DFT results

Q: What does r²SCAN give for Al₂ZrTaN₄ (space group P2/m, No. 10)?
A: The volume is 9.8 Å³ per atom.

Q: What does r2SCAN+rVV10 give for TaNb₃S₈ (space group R3̄m, No. 166)?
A: The volume is 20.0 Å³ per atom.

Q: What does r2SCAN+rVV10 and r2SCAN give for CdIn₂SiAs₄ (space group I4̄2m, No. 121) (remark: signs depend on the cell's orientation)?
A: The piezoelectric strain coefficient (d14) is -1.9 pC/N and the piezoelectric strain coefficient (d36) is 1.9 pC/N.

Task: estimate the r2SCAN+U result for TiTa₂O₆ (space group C2/m, No. 12).
Answer: elastic constant (C44) 69.6 GPa, elastic constant (C55) 129 GPa, elastic constant (C66) 65.7 GPa, elastic constant (C15) -48.2 GPa, elastic constant (C25) 62.7 GPa and elastic constant (C35) -38.9 GPa

Q: What does r2SCAN + spin-orbit coupling give for conduction electrons in Zn₂TeSe (space group I4̄2d, No. 122)?
A: The highest power factor over relaxation time (300 K) is 1.4 ×10¹⁰ W/(m K² s), the highest power factor over relaxation time (600 K) is 3.7 ×10¹⁰ W/(m K² s) and the highest power factor over relaxation time (900 K) is 9.7 ×10¹⁰ W/(m K² s).

Q: What does r2SCAN+rVV10 give for LiOH·H₂O (space group C2/m, No. 12)?
A: The elastic constant (C44) is 19.1 GPa, the elastic constant (C55) is 22.7 GPa, the elastic constant (C66) is 18.6 GPa, the elastic constant (C15) is 14.9 GPa, the elastic constant (C25) is 7.6 GPa and the elastic constant (C35) is -0.1 GPa.

Q: What does r2SCAN with HSE06 band edges give for a P-on-Sn antisite (P_Sn) in BeSnP₂ (space group I4̄2d, No. 122)?
A: The unpaired electrons (charge +1) is 0.00 and the unpaired electrons (charge 0) is 1.

Task: estimate the r2SCAN+rVV10 with HSE06 band edges result for the Se vacancy (V_Se) in CdSc₂Se₄ (space group Fd3̄m, No. 227) (remark: further charges may be stable).
Answer: transition level above valence band (+2/0) 1.00 eV and transition level below conduction band (+2/0) 0.35 eV

Q: What does r²SCAN give for LaRuIn (space group Pnma, No. 62)?
A: The quadrupole coupling size (Ru) is 97.2 MHz, the highest NQR line (Ru) is 29.2 MHz, the field gradient Vzz (In) is -10.0 ×10²¹ V/m², the field gradient's asymmetry (In) is 0.23, the quadrupole coupling size (In) is 187 MHz and the highest NQR line (In) is 31.0 MHz.

Task: estimate the r²SCAN result for La₂MgPt₃Ge₄ (space group P4̄m2, No. 115).
Answer: unscreened plasma energy of free electrons 4.50 eV, least unscreened plasma energy over polarisations 2.98 eV, lowest plasmon 13.83 eV, sunlight absorbed by an opaque piece 46 %, daylight through a 10 nm film 33 % and width of hyperbolic range 0.00 eV

Task: estimate the r²SCAN result for CaY₂S₄ (space group Pnma, No. 62) (at 600 K).
Answer: frequency below which heat is carried in 100 nm grains (50%) 66 cm-1 and frequency below which heat is carried in 100 nm grains (90%) 160 cm-1

Q: What does HSE06 give for LaScPtCoZn₄ (space group Amm2, No. 38)?
A: The formation energy is -0.37 eV per atom.

Task: estimate the r²SCAN result for Lu₂PdSi₃ (space group P6₃/mmc, No. 194).
Answer: mean screening shift of Pd 3d5/2 0.74 eV

Q: What does HSE06 give for Mo₂TaVC₄ (space group R3̄m, No. 166)?
A: The calculated band gap is 0.00 eV.

Task: estimate the r2SCAN+rVV10 result for In3Se4 (space group C2/m).
Answer: magnetic moment 0.00 μB per atom

Q: What does r²SCAN give for KSmF4 (space group Pnma)?
A: The bulk modulus is 69 GPa.